Simulation summary

With DFT-r2SCAN, we obtain for Ba₃CdRuO₆ (R-3c) a net magnetic moment of 2.00 μB per formula unit.

With r2SCAN+D4, we obtain for Bi2ZnTiO6 (P312) a net magnetic moment of 0.00 μB per formula unit.

With r2SCAN+U, we obtain for Bi2Cu5B4O14 (P-1) a net magnetic moment of 1.0 μB per formula unit.

Calculations on YFe₄ (I4/mmm) with DFT-PBE yield a net magnetic moment of 0.00 μB per formula unit.

With r2SCAN+rVV10, we obtain for Bi₅Cu₄S₁₀ (C2/m) a net magnetic moment of 0.00 μB per formula unit.

Calculations on Ti₃Al₂C₂ (R-3m) with DFT-r2SCAN yield a net magnetic moment of 0.00 μB per formula unit.

With r2SCAN+rVV10, we obtain for Co2TaTe3 (P21/m) a net magnetic moment of 0.00 μB per formula unit.

With DFT-HSE06, we obtain for MnPd4Al5 (P4/mmm) (remark: other calculations of this phase find no net moment) a net magnetic moment of 3.46 μB per formula unit.

Calculations on Rb₂FeF₄ (I4/mmm) with r2SCAN+U yield a net magnetic moment of 0.00 μB per formula unit.

Calculations on LaOBr2 (C2/m) with r2SCAN+rVV10 yield a net magnetic moment of 0.00 μB per formula unit.

With DFT-r2SCAN, we obtain for Sn₂GeSi (C2/c) a net magnetic moment of 0.00 μB per formula unit.

With HSE03, we obtain for TiMnTe₄ (P-3m1) a net magnetic moment of 3.28 μB per formula unit.

With DFT-PBEsol, we obtain for Ni2TiSn (Fm-3m) a net magnetic moment of 0.00 μB per formula unit.

Calculations on NbGe₅ (P1) with DFT-r2SCAN yield a net magnetic moment of 0.00 μB per formula unit.

Calculations on Gd2CCl (R-3m) with DFT-r2SCAN yield a net magnetic moment of 14.63 μB per formula unit.

With DFT-r2SCAN, we obtain for KNa3NiO3 (Cc) (remark: another spin order may be lower) a net magnetic moment of 2.0 μB per formula unit.

With r2SCAN+rVV10, we obtain for AlZrMoS5 (R3m) (remark: the magnetic order is undecided) a net magnetic moment of 0.21 μB per formula unit.

With rev-vdW-DF2, we obtain for Fe₂PCl (P4mm) (remark: another spin order may be lower) a net magnetic moment of 4.25 μB per formula unit.

Calculations on LiMoCo₂B₈ (Amm2) with DFT-r2SCAN yield a net magnetic moment of 0.00 μB per formula unit.

With DFT-PBE, we obtain for V₃AsN (Cmcm) a net magnetic moment of 0.00 μB per formula unit.

Calculations on InRuO₄ (I4₁md) with DFT-r2SCAN yield a net magnetic moment of 0.00 μB per formula unit.

Calculations on RuGa₁₅Bi₈P₈ (C2) with r2SCAN+rVV10 yield a net magnetic moment of 0.00 μB per formula unit.

Calculations on Ba₃AgN (P6₃/mmc) with DFT-r2SCAN yield a net magnetic moment of 0.00 μB per formula unit.

With DFT-r2SCAN, we obtain for LiTiPd2 (Fm-3m) a net magnetic moment of 0.00 μB per formula unit.

With DFT-r2SCAN, we obtain for LaAg2AlS4 (I-42m) a net magnetic moment of 0.00 μB per formula unit.

Calculations on Ba₃SrO₄ (Pm-3m) with r2SCAN0 yield a net magnetic moment of 0.00 μB per formula unit.

Calculations on Cs2Hg3Ge2Te8 (C2) with r2SCAN+rVV10 yield a net magnetic moment of 0.00 μB per formula unit.

Calculations on HfFeNi4 (F-43m) with DFT-r2SCAN yield a net magnetic moment of 4.15 μB per formula unit.

With DFT-PBEsol, we obtain for Mn2AlGa2 (Cmmm) (remark: another spin order may be lower) a net magnetic moment of 5.06 μB per formula unit.

With DFT (LDA), we obtain for CrPt3Se8 (P2/m) (remark: another spin order may be lower) a net magnetic moment of 2.65 μB per formula unit.

With r2SCAN+rVV10, we obtain for Ni₆Cu₂Zn (Fmmm) (remark: another spin order may be lower) a net magnetic moment of 3.23 μB per formula unit.

Calculations on Gd₃YFe₄O₁₂ (Pm) with r2SCAN+U yield a net magnetic moment of 7.0 μB per formula unit.